Simulation summary

[LDA] NbN on nitride planes Al·Al·Ga·Al·Al·Ga on GaN at +0% strain, In in channel plane 2 (remark: planes in order from the GaN): two-dimensional carrier density n_2D = 5.43 10¹²/cm², average barrier height = 1.47 eV, smallest out-of-plane buckling of a nitride atomic layer = 0.55 angstrom, depth of the channel electron gas = 3.51 angstrom, subband level spacing ΔE_sub = 0.812 eV